{"formula": "GaO (gallium(II) oxide)", "sg": "Imm2", "xc": "GGA-PBEsol", "unit cell volume (8 atoms) [Å³]": 122.7, "volume per atom [Å³]": 15.33}
{"formula": "Mg2SnGeSe6", "sg": "R3", "xc": "PET-OMAD-S (machine-learned potential)", "unit cell volume (hexagonal axes) [Å³]": 695.9, "number of atoms in the cell": 30}
{"formula": "La3Ga2", "sg": "I4/mmm", "xc": "GGA-PBEsol", "unit cell volume (10 atoms) [Å³]": 267.7}
{"formula": "Ca2AlO3I", "sg": "P4/nmm", "xc": "r²SCAN", "unit cell volume [Å³]": 227.4, "number of atoms in the cell": 14, "volume per atom [Å³]": 16.24}
{"formula": "YGaO3", "sg": "R3c", "xc": "MACE-MPA-0 (machine-learned potential)", "unit cell volume (hexagonal axes) [Å³]": 352.9, "number of formula units Z": 6}
{"formula": "Gd6Mg2Zn", "sg": "Immm", "xc": "GGA-PBE", "unit cell volume (18 atoms) [Å³]": 520.4}
{"formula": "Y2Cu2TeSe3", "sg": "Cm", "xc": "HSE", "unit cell volume (16 atoms) [Å³]": 392.3, "volume per atom [Å³]": 24.52}
{"formula": "Ca2InN", "sg": "Cmcm", "xc": "WC", "unit cell volume [Å³]": 343.2, "number of formula units Z": 4, "volume per atom [Å³]": 21.45}
{"formula": "W2CuNiAl8", "sg": "P4/mmm", "xc": "GGA-PBEsol", "unit cell volume [Å³]": 207.7, "number of formula units Z": 1}
{"formula": "Na2TiN2", "sg": "C2/c", "xc": "r²SCAN", "unit cell volume [Å³]": 292.8, "number of atoms in the cell": 20}
{"formula": "theta-aluminum(III) oxide", "xc": "GGA-PBE", "unit cell volume (20 atoms) [Å³]": 193.0}
{"formula": "Ce4N2Te2S", "sg": "C2/m", "xc": "r²SCAN", "unit cell volume (Z = 2) [Å³]": 456.5}
{"formula": "TaW2Ti4Cu2", "sg": "C2/m", "xc": "GGA-PBEsol", "unit cell volume [Å³]": 273.1, "number of formula units Z": 2}
{"formula": "CSi2O6", "sg": "C2", "xc": "r²SCAN", "unit cell volume (18 atoms) [Å³]": 184.7, "volume per atom [Å³]": 10.26}
{"formula": "AlIn3Ga2P2Sb4", "sg": "C2", "xc": "PET-MAD-S 1.6 (machine-learned potential)", "unit cell volume [Å³]": 689.0, "number of formula units Z": 2, "volume per atom [Å³]": 28.71}
{"formula": "Si2CGe", "sg": "R3m", "xc": "PET-MAD-S 1.6 (machine-learned potential)", "unit cell volume (hexagonal axes, Z = 3) [Å³]": 189.0}
{"formula": "GaAl3Sb2As2", "sg": "R3m", "xc": "PBE+D3", "unit cell volume (hexagonal axes, 24 atoms) [Å³]": 636.2}
{"formula": "CuSeO3 (cupric selenite)", "sg": "P-1", "xc": "r2SCAN+U", "unit cell volume (30 atoms) [Å³]": 406.5}
{"formula": "CsAg2VSe3S", "sg": "C2", "xc": "r²SCAN", "unit cell volume [Å³]": 919.4, "number of atoms in the cell": 32}
{"formula": "Nb2AlC MAX phase", "sg": "P63/mmc", "xc": "r²SCAN", "unit cell volume [Å³]": 116.4, "number of atoms in the cell": 8}
{"formula": "Rb3YTeO6", "sg": "R-3c", "xc": "r²SCAN", "unit cell volume (hexagonal axes, 66 atoms) [Å³]": 1216}
{"formula": "HfSiC2", "sg": "R3m", "xc": "PET-OMat-S (machine-learned potential)", "unit cell volume (hexagonal axes) [Å³]": 160.1, "number of formula units Z": 3, "volume per atom [Å³]": 13.34}
{"formula": "CdCl2-type cadmium dibromide", "xc": "r2SCAN+rVV10", "unit cell volume (hexagonal axes) [Å³]": 259.4, "number of atoms in the cell": 9}
{"formula": "Y2WO6", "sg": "Pbcn", "xc": "HSE", "unit cell volume (36 atoms) [Å³]": 462.2}
{"formula": "Hg5BeSe5Te", "sg": "Pmm2", "xc": "r²SCAN", "unit cell volume [Å³]": 339.9, "number of atoms in the cell": 12, "volume per atom [Å³]": 28.32}
{"formula": "InBAl3Sb5", "sg": "Imm2", "xc": "PET-OMat-S (machine-learned potential)", "unit cell volume [Å³]": 576.2, "number of formula units Z": 2}
{"formula": "KMnCmWO6", "sg": "P21", "xc": "r2SCAN+U", "unit cell volume (20 atoms) [Å³]": 257.6}
{"formula": "ScAsS", "sg": "P4/nmm", "xc": "r²SCAN", "unit cell volume (6 atoms) [Å³]": 109.1, "volume per atom [Å³]": 18.18}
{"formula": "ordered Sn0.0625Ge0.0625Si0.875", "sg": "P-42m", "xc": "GFN1-xTB (tight binding)", "unit cell volume [Å³]": 361.8, "number of atoms in the cell": 16}
{"formula": "BaCuGaP2", "sg": "I-4m2", "xc": "r²SCAN", "unit cell volume [Å³]": 204.6, "number of formula units Z": 2}
{"formula": "HoAu3", "sg": "Pmmn", "xc": "r²SCAN", "unit cell volume (Z = 2) [Å³]": 155.7}
{"formula": "PbCdSe2", "sg": "P3m1", "xc": "LDA", "unit cell volume (Z = 1) [Å³]": 127.4, "volume per atom [Å³]": 31.84}